Calculated properties

With DFT-HSE06, we obtain for trigonal SnMgCuKS₄ [#144] a cell volume V (24 atoms) of 584.4 Å³ and a volume per atom of 24.35 Å³.
Calculations on monoclinic NiRuGe₂ [#11] with PET-OMat-S (machine-learned potential) yield a unit cell volume of 115.7 Å³, a number of atoms in the cell of 8 and a volume per atom of 14.46 Å³.
With DFT-r2SCAN, we obtain for rhombohedral NaAsF₆ [#146] a unit cell volume (hexagonal axes, 24 atoms) of 365.8 Å³.
With MACE-MPA-0 (machine-learned potential), we obtain for DyTlSeTe [R3m] a unit cell volume (hexagonal axes, 12 atoms) of 390.5 Å³.
With DFT-r2SCAN, we obtain for monoclinic TmCeLi₂Se₄ [#10] a cell volume V (Z = 1) of 191.5 Å³.
Calculations on monoclinic PrLi₅O₄ [#12] with DFT-r2SCAN yield a unit-cell volume (20 atoms) of 212.6 Å³.
Calculations on KAlSe2 [I4/mcm] with DFT-PBEsol yield a conventional cell volume (Z = 4) of 406.3 Å³.
Calculations on TaWCN [P-6m2] with DFT-r2SCAN yield a cell volume (Z = 2) of 85.44 Å³.
Calculations on tetragonal PdCuSr₂Ba₂O₄Se₂ [#119] with vdW-DF3-opt1 yield a unit cell volume (24 atoms) of 461.6 Å³.
With DFT (LDA), we obtain for monoclinic BiCsF₄ [#5] (remark: doubtful) a volume of the unit cell of 224.8 Å³ and a number of formula units Z of 2.
Calculations on rhombohedral RuNi [#166] with WC yield a cell volume V (hexagonal axes, 6 atoms) of 72.75 Å³.
Calculations on tetragonal SnNaKSb₂ [#119] with HSEsol yield a cell volume (Z = 2) of 318.5 Å³ and a volume per atom of 31.85 Å³.
With DFT-r2SCAN, we obtain for hexagonal NiCaN [#187] a unit-cell volume (Z = 1) of 53.25 Å³.
Calculations on tetragonal SnCu₂MgS₄ [#111] with DFT (LDA) yield a volume of the unit cell of 157.5 Å³ and a number of atoms in the cell of 8.
Calculations on cubic CeBaO₃ with CHGNet 0.3.0 (machine-learned potential) yield a unit cell volume (Z = 1) of 89.36 Å³.
Calculations on cubic LuLiRb₂F₆ [#225] with DFT-PBE yield a volume of the unit cell of 645.6 Å³ and a number of atoms in the cell of 40.